First-principles data

Q: What does HSE06 give for a tin–zinc defect pair (Sn_In–Zn_In) in cubic indium monophosphide (#216)?
A: The pair binding energy ((Sn_In–Zn_In)^{0} from Sn_In^{+1} + Zn_In^{-1}, energy cost of separating the pair) is 0.30 eV.

Task: estimate the PBEsol result for orthorhombic inverse perovskite Ca3SiO (#62) (uniaxially strained by -2.25% along [100]).
Answer: elastic strain energy 4.241 meV/atom and uniaxial normal stress (compression negative) -2.920 GPa

Q: What does r2SCAN+rVV10 give for C2H12B2N2 (#14)?
A: The ΔHf is -0.25 eV atom⁻¹.

Q: What does r2SCAN shifted to the HSE06 gap give for Na2MnRh2S6 (#12)?
A: The calculated E_onset − Eg is 0.14 eV, the direct absorption edge (α = 10 μm⁻¹) is 1.63 eV, the direct optical absorption coefficient α at λ = 589 nm is 12 per μm and the photovoltaic efficiency limit of a 0.5 μm film from direct optical transitions is 27.9 %.

Task: estimate the r2SCAN result for NbIr3In2 (#123).
Answer: G 86.0 GPa, E-modulus 227 GPa, transverse contraction ratio 0.32, ρ_calc 15.1 g/cm^3, bulk modulus B 211 GPa and universal elastic anisotropy index 0.13

Task: estimate the r2SCAN result for CaLa14Al (P4/mmm).
Answer: shortest La–La distance 3.51 Å, minimum lanthanum–aluminum bond distance d_min 3.55 Å and minimum calcium–lanthanum bond distance d_min 3.73 Å

Q: What does r2SCAN+rVV10 give for a cubic TiC(100)/body-centered tetragonal In(110) stack?
A: The work of separation per unit area is 1.24 J m⁻², the minimum distance across the interface d_min is 2.35 Å and the work function difference (film minus the substrate) is 0.456 eV.

Task: estimate the r2SCAN+rVV10 result for TcCl4 (Pbca).
Answer: elastic stiffness C44 6.0 GPa, elastic stiffness C55 14.5 GPa and elastic stiffness C66 9.3 GPa